First-principles data

Formula & Symmetry & Case & Theory & Anisotropic Migdal–Eliashberg critical temperature T$_{c}$ (r²SCAN, SOC-corrected where applicable) [K] \\
\hline
trigonal P$_{2}$SeTb$_{3}$ & No. 164 & - & anisotropic Eliashberg theory in r²SCAN & 0.0 \\
rock-salt YAs & Fm-3m & - & anisotropic Eliashberg theory in r²SCAN & 0.0 \\
orthorhombic B$_{6}$Nb$_{5}$ & No. 65 & - & anisotropic Eliashberg theory in r²SCAN & 0.1 \\
tetragonal NTi$_{2}$ & No. 129 & spin-orbit: if heavy & anisotropic Eliashberg theory in r²SCAN & 2.2 \\
tetragonal Nb$_{4}$SiZn & No. 124 & - & anisotropic Eliashberg theory in r²SCAN & 2.3 \\
rhombohedral Cd$_{3}$Li$_{8}$ & No. 166 & - & anisotropic Eliashberg theory in r²SCAN & 1.7 \\
orthorhombic Ge$_{2}$Zr & No. 63 & - & anisotropic Eliashberg theory in r²SCAN & 0.0 \\
rhombohedral Al$_{3}$Ca$_{2}$Li & No. 166 & - & anisotropic Eliashberg theory in r²SCAN & 1.4 \\
PdP3 & Im-3 & - & anisotropic Eliashberg theory in r²SCAN & 7.7 \\